DFT-PBEsol predicts that chalcopyrite magnesium silicon diphosphide has a cell volume (Z = 4) of 331.7 Å³ and a volume per atom of 20.73 Å³. DFT-r2SCAN predicts that Mg4IrRh3 (R-3m) has a cell volume (hexagonal axes) of 354.3 Å³ and a number of atoms in the cell of 24. PET-OMat-S (machine-learned potential) gives Nb2MoNi (Fm-3m) a cell volume of 254.2 Å³, a number of atoms in the cell of 16 and a volume per atom of 15.89 Å³. DFT-r2SCAN predicts that CrNiRu (P21/m) has a cell volume of 73.32 Å³ and a number of atoms in the cell of 6. PBEsol+D3(BJ)-ATM predicts that orthorhombic barium metatitanate has a cell volume of 123.8 Å³, a number of atoms in the cell of 10 and a volume per atom of 12.38 Å³. DFT-r2SCAN gives PbGe3Si8 (P3m1) a cell volume of 265.3 Å³ and a number of atoms in the cell of 12. MACE-MPA-0 (machine-learned potential) predicts that Zr4VMo5Ir2 (Amm2) has a cell volume (24 atoms) of 423.1 Å³. r²SCAN+D3(BJ)+SOC gives In2Ga2AlAs5 (R3m) a cell volume (hexagonal axes) of 739.7 Å³ and a number of formula units Z of 3. DFT-PBEsol gives Ta2NbSi3C6 (P3m1) a cell volume of 145.7 Å³ and a number of formula units Z of 1. DFT (LDA) gives CaLaS2 (R-3m) a cell volume (hexagonal axes, Z = 3) of 273.5 Å³. DFT-r2SCAN gives Rb2AgIn7 (P4mm) a cell volume of 301.2 Å³, a number of formula units Z of 1 and a volume per atom of 30.12 Å³. MACE-MPA-0 (machine-learned potential) gives Co8ZnInAl6 (Fmmm) a cell volume of 774.6 Å³, a number of formula units Z of 4 and a volume per atom of 12.10 Å³. SevenNet-0 (machine-learned potential) predicts that antiperovskite Mn3PtN (Pm-3m) (remark: not the ground state) has a cell volume of 61.47 Å³ and a number of atoms in the cell of 5. DFT-r2SCAN predicts that Al2GeO2 (I4/mmm) has a cell volume of 133.7 Å³ and a number of atoms in the cell of 10. MS1 gives CaRh3Ga2 (P6/mmm) a cell volume (Z = 1) of 102.4 Å³. DFT (LDA) predicts that WO3 (Pm-3m) has a cell volume (4 atoms) of 54.27 Å³.